fergusonite LaNbO4 in C2/c / PBEsol, quasi-harmonic to first order / mean linear thermal expansion at 300 K by PBEsol 12.5 10⁻⁶/K / mean linear thermal expansion from 300 to 1000 K by PBEsol 13.5 10⁻⁶/K / mean Grüneisen parameter at 300 K by PBEsol 1.84 / thermal pressure coefficient at 300 K by PBEsol 4.38 MPa/K [observed: linear thermal expansion coefficient 17.3 10⁻⁶/K (monoclinic fergusonite-type, average below the monoclinic-tetragonal transition)]